DFT results

Within r2SCAN, Au2Li (I4/mmm) is found to have a conventional cell volume (6 atoms) of 96.06 Å³. Within PBEsol, Ir5Pt (P4/mmm) is found to have a volume of the conventional unit cell (6 atoms) of 85.30 Å³. RbCsF2 (P4/mmm) was studied in PBEsol, where its cell volume equals 84.62 Å³ and its number of formula units Z equals 1. Within LDA, NbTiSi4C6 (Pmm2) is found to have a cell volume of 134.7 Å³ and a number of formula units Z of 1. Within r2SCAN, Ta3Fe20B6 (Fm-3m) is found to have a conventional cell volume of 1242 Å³ and a number of formula units Z of 4. AuNi8Sc3 (R3m) was studied in r2SCAN, where its unit-cell volume (hexagonal axes) equals 473.4 Å³ and its number of formula units Z equals 3. Within PBE0, SrGe2O5 (P-1) is found to have a unit cell volume of 192.2 Å³, a number of formula units Z of 2 and a volume per atom of 12.01 Å³. Within r2SCAN, GaIr2Ba3 (P21/c) is found to have a cell volume V (24 atoms) of 774.5 Å³. tin dioxide (P6222) was studied in PBEsol, where its volume of the conventional unit cell equals 204.4 Å³ and its number of atoms in the cell equals 9. Within PBEsol, Rb2KAsF6 (Fm-3m) is found to have a unit cell volume of 747.3 Å³ and a number of formula units Z of 4. MnCeTlS3 (Pnma) was studied in r2SCAN, where its unit cell volume (24 atoms) equals 588.7 Å³ and its volume per atom equals 24.53 Å³. Hg4S3Se (P3m1) was studied in PBE, where its conventional cell volume equals 224.0 Å³ and its number of formula units Z equals 1.